{"compound": "ScTl2InCl6", "space_group": "R3", "method": "GGA-PBEsol", "cell length a [Å]": 7.556, "calculated density [g/cc]": 4.253, "mean NN distance [Å]": 2.669}